We ran r2SCAN on monoclinic Ga2FeSc8 (C2/m, no. 12) and found that its elastic constant (C46) is 3.7 GPa.
We ran r2SCAN on monoclinic Y6GeAs2Se3 (C2/m, no. 12) and found that its elastic constant (C11) is 173 GPa, its elastic constant (C12) is 27.7 GPa, its elastic constant (C13) is 31.2 GPa, its elastic constant (C22) is 147 GPa, its elastic constant (C23) is 63.9 GPa and its elastic constant (C33) is 139 GPa.
We ran r2SCAN on cubic Ga3Er (Pm-3m, no. 221) and found that its elastic constant (C11) is 131 GPa, its elastic constant (C12) is 49.4 GPa and its elastic constant (C44) is 41.0 GPa.
When monoclinic Y5Lu11O24 (C2, no. 5) is calculated with r2SCAN, the elastic constant (C44) is 81.5 GPa, the elastic constant (C55) is 60.5 GPa, the elastic constant (C66) is 79.8 GPa, the elastic constant (C15) is -0.2 GPa, the elastic constant (C25) is 0.0 GPa and the elastic constant (C35) is 0.0 GPa.
When rhombohedral Ga5Co11Mn4 (R-3m, no. 166) is calculated with r2SCAN, the elastic constant (C11) is 350 GPa, the elastic constant (C12) is 117 GPa, the elastic constant (C13) is 83.4 GPa, the elastic constant (C33) is 379 GPa, the elastic constant (C44) is 84.7 GPa and the elastic constant (C14) is -45.3 GPa.
We ran r2SCAN on monoclinic AlCdCuS3 (Cm, no. 8) and found that its elastic constant (C44) is 34.3 GPa, its elastic constant (C55) is 31.2 GPa, its elastic constant (C66) is 18.2 GPa, its elastic constant (C15) is -3.4 GPa, its elastic constant (C25) is -8.9 GPa and its elastic constant (C35) is 13.9 GPa.
When orthorhombic GaZn3Zr2 (Fmmm, no. 69) is calculated with r2SCAN, the elastic constant (C44) is 90.4 GPa, the elastic constant (C55) is 93.4 GPa and the elastic constant (C66) is 92.1 GPa.
When orthorhombic SrO2 (Immm, no. 71) is calculated with r2SCAN (remark: elastically unstable), the elastic constant (C44) is 34.9 GPa, the elastic constant (C55) is 52.7 GPa and the elastic constant (C66) is -11.1 GPa.
When tetragonal Zn2Ag9Mg (P4/mmm, no. 123) is calculated with r2SCAN, the elastic constant (C11) is 116 GPa, the elastic constant (C12) is 88.8 GPa, the elastic constant (C13) is 88.8 GPa, the elastic constant (C33) is 116 GPa, the elastic constant (C44) is 47.0 GPa and the elastic constant (C66) is 47.2 GPa.
We ran r2SCAN on BaCa2(CO3)2F2 (Cmcm) and found that its elastic constant (C11) is 129 GPa, its elastic constant (C12) is 35.2 GPa, its elastic constant (C13) is 59.4 GPa, its elastic constant (C22) is 86.7 GPa, its elastic constant (C23) is 39.6 GPa and its elastic constant (C33) is 130 GPa.
When Hf2ZrPtAu2Al3 (Amm2) is calculated with r2SCAN, the elastic constant (C11) is 245 GPa, the elastic constant (C12) is 124 GPa, the elastic constant (C13) is 123 GPa, the elastic constant (C22) is 241 GPa, the elastic constant (C23) is 102 GPa and the elastic constant (C33) is 244 GPa.
We ran r2SCAN on rhombohedral Ni9Mg2Y (R-3m, no. 166) and found that its elastic constant (C11) is 246 GPa, its elastic constant (C12) is 108 GPa, its elastic constant (C13) is 87.7 GPa, its elastic constant (C33) is 279 GPa, its elastic constant (C44) is 67.8 GPa and its elastic constant (C14) is 11.5 GPa.
We ran r2SCAN on AlNaSi2O6 jadeite and found that its elastic constant (C44) is 98.7 GPa, its elastic constant (C55) is 69.9 GPa, its elastic constant (C66) is 88.3 GPa, its elastic constant (C15) is 26.5 GPa, its elastic constant (C25) is 15.2 GPa and its elastic constant (C35) is 1.1 GPa.
We ran r2SCAN+U+rVV10 on monoclinic CrRbCl3 (C2/c, no. 15) and found that its elastic constant (C11) is 37.0 GPa, its elastic constant (C12) is 12.5 GPa, its elastic constant (C13) is 10.0 GPa, its elastic constant (C22) is 39.5 GPa, its elastic constant (C23) is 9.4 GPa and its elastic constant (C33) is 43.2 GPa.
When hexagonal V4GePN2 (P-6m2, no. 187) is calculated with r2SCAN, the elastic constant (C11) is 240 GPa, the elastic constant (C12) is 100 GPa, the elastic constant (C13) is 111 GPa, the elastic constant (C33) is 302 GPa and the elastic constant (C44) is 119 GPa.
When tetragonal PdRh6Cr (P4/mmm, no. 123) is calculated with r2SCAN, the elastic constant (C11) is 365 GPa, the elastic constant (C12) is 180 GPa, the elastic constant (C13) is 171 GPa, the elastic constant (C33) is 372 GPa, the elastic constant (C44) is 165 GPa and the elastic constant (C66) is 179 GPa.
When Nb6VW2 (C2/m) is calculated with r2SCAN, the elastic constant (C44) is 23.5 GPa, the elastic constant (C55) is 41.0 GPa, the elastic constant (C66) is 29.4 GPa, the elastic constant (C15) is 19.2 GPa, the elastic constant (C25) is 4.4 GPa and the elastic constant (C35) is -23.7 GPa.
We ran r2SCAN on triclinic Zr7N8 (P-1, no. 2) and found that its elastic constant (C11) is 429 GPa, its elastic constant (C12) is 131 GPa, its elastic constant (C13) is 135 GPa, its elastic constant (C22) is 449 GPa, its elastic constant (C23) is 128 GPa and its elastic constant (C33) is 441 GPa.
When monoclinic C14H13NO4 (Pc, no. 7) is calculated with r2SCAN+rVV10, the elastic constant (C44) is 3.9 GPa, the elastic constant (C55) is 6.2 GPa, the elastic constant (C66) is 8.5 GPa, the elastic constant (C15) is 1.1 GPa, the elastic constant (C25) is 0.5 GPa and the elastic constant (C35) is 1.1 GPa.
When orthorhombic Zn3CuLa2 (Pmm2, no. 25) is calculated with r2SCAN, the elastic constant (C11) is 60.6 GPa, the elastic constant (C12) is 45.6 GPa, the elastic constant (C13) is 40.6 GPa, the elastic constant (C22) is 111 GPa, the elastic constant (C23) is 54.3 GPa and the elastic constant (C33) is 114 GPa.
When YMg2Ga2 (I4/mmm) is calculated with r2SCAN, the elastic constant (C11) is 110 GPa, the elastic constant (C12) is 41.9 GPa, the elastic constant (C13) is 32.9 GPa, the elastic constant (C33) is 136 GPa, the elastic constant (C44) is 50.1 GPa and the elastic constant (C66) is 49.7 GPa.
When monoclinic Zn2MgBa2 (C2/c, no. 15) is calculated with r2SCAN, the elastic constant (C11) is 31.5 GPa, the elastic constant (C12) is 16.6 GPa, the elastic constant (C13) is 16.2 GPa, the elastic constant (C22) is 36.8 GPa, the elastic constant (C23) is 19.0 GPa and the elastic constant (C33) is 35.7 GPa.
We ran r2SCAN on triclinic Ir2Rh3Ni2 (P-1, no. 2) and found that its elastic constant (C24) is 23.0 GPa, its elastic constant (C25) is 13.1 GPa, its elastic constant (C26) is -40.0 GPa, its elastic constant (C34) is -26.3 GPa, its elastic constant (C35) is 11.7 GPa and its elastic constant (C36) is 16.5 GPa.
We ran r2SCAN on ZrSn(PO4)2 (C2/m) and found that its elastic constant (C44) is 46.9 GPa, its elastic constant (C55) is 36.3 GPa, its elastic constant (C66) is 37.9 GPa, its elastic constant (C15) is 24.1 GPa, its elastic constant (C25) is 27.7 GPa and its elastic constant (C35) is 16.6 GPa.
When SrCuGa2Si (Imm2) is calculated with r2SCAN, the elastic constant (C11) is 132 GPa, the elastic constant (C12) is 38.1 GPa, the elastic constant (C13) is 47.7 GPa, the elastic constant (C22) is 134 GPa, the elastic constant (C23) is 37.9 GPa and the elastic constant (C33) is 144 GPa.
We ran r2SCAN on orthorhombic Au2AgSc (Pmmn, no. 59) and found that its elastic constant (C11) is 198 GPa, its elastic constant (C12) is 92.5 GPa, its elastic constant (C13) is 81.3 GPa, its elastic constant (C22) is 130 GPa, its elastic constant (C23) is 111 GPa and its elastic constant (C33) is 201 GPa.
We ran r2SCAN on orthorhombic Sc4TeSe3 (Pmmm, no. 47) and found that its elastic constant (C44) is 24.6 GPa, its elastic constant (C55) is 80.8 GPa and its elastic constant (C66) is 24.4 GPa.
When monoclinic CrPt2S6 (C2/m, no. 12) is calculated with r2SCAN+rVV10, the elastic constant (C11) is 55.6 GPa, the elastic constant (C12) is 29.6 GPa, the elastic constant (C13) is 28.6 GPa, the elastic constant (C22) is 146 GPa, the elastic constant (C23) is 50.8 GPa and the elastic constant (C33) is 121 GPa.
We ran r2SCAN on monoclinic Mo3Np2Si4 (P2_1/c, no. 14) and found that its elastic constant (C46) is 4.6 GPa.
When monoclinic InY6Se5 (C2/m, no. 12) is calculated with r2SCAN+rVV10, the elastic constant (C11) is 133 GPa, the elastic constant (C12) is 39.2 GPa, the elastic constant (C13) is 57.4 GPa, the elastic constant (C22) is 133 GPa, the elastic constant (C23) is 56.8 GPa and the elastic constant (C33) is 115 GPa.
When triclinic C26H22N2O10S2 (P-1, no. 2) is calculated with r2SCAN+rVV10, the elastic constant (C44) is 3.8 GPa, the elastic constant (C55) is 11.0 GPa, the elastic constant (C66) is 3.7 GPa, the elastic constant (C14) is 0.5 GPa, the elastic constant (C15) is -2.0 GPa and the elastic constant (C16) is -0.4 GPa.
We ran r2SCAN+U on ZnMnF5 (C2/c) (remark: elastically unstable) and found that its elastic constant (C46) is 12.3 GPa.